Computed values

Within r2SCAN+rVV10, K1 Np3 S8 Tl2 in No. 160 is found to have a N(E_F) with SOC of 0.35 per eV per atom. Within r2SCAN with spin-orbit coupling, Ni2BiTe in P-6m2 is found to have a Fermi-surface-averaged spin splitting in r²SCAN of 76 meV.